First-principles data

r2SCAN+rVV10 gives Mn2SeBr2 (space group R-3m) a cell volume V (hexagonal axes) of 355.4 Å³, a number of atoms in the cell of 15 and a volume per atom of 23.69 Å³.
r²SCAN gives RhIrPt (space group #164) a conventional cell volume of 86.46 Å³ and a number of atoms in the cell of 6.